Computed values

cadmium(II) telluride (CdTe), external pressure of 1 GPa; r2SCAN+rVV10; average electron effective mass: 0.09 m0; vs measured: CdTe (F-43m) at ambient pressure: electron mass = 0.11 m_e (density-of-states)
Rb₃TaO₈ in I4̄2m, tetragonal; PBEsol; average electron effective mass: 1.32 m0
ScAlN₂ in R3m, rhombohedral, uniaxial strain ε = +0.8% along [11̄00]; PBEsol (remark: doubtful); average electron effective mass: 1.65 m0
BeHgZnTe3 in P3m1; LDA; average electron effective mass: 0.06 m0
CsRbNaScF6 in F-43m; LDA; average electron effective mass: 6.28 m0
BeZnS₂ in P3m1, trigonal; PBEsol; average electron effective mass: 0.46 m0
TiSnS₄ in I4̄, tetragonal, same cell size and shape as ZrSnS₄; GLLB-SC; average electron effective mass: 0.68 m0
NaAgSc₂S₄ in C2/m, monoclinic, external pressure of 1 GPa; PBE (remark: doubtful); average electron effective mass: 0.76 m0
Na2PbF6 in R-3; r2SCAN+rVV10; average electron effective mass: 1.01 m0
MgGa₂SnN₄ in Pm, monoclinic; PBE+D3 (remark: doubtful: the cell isn't fully relaxed); average electron effective mass: 0.12 m0
MgZnSe₂ in P6₃mc, hexagonal; GLLB-SC; average electron effective mass: 0.16 m0
Cs₂SnBr₅Cl in I4mm, tetragonal; PBEsol; average electron effective mass: 0.37 m0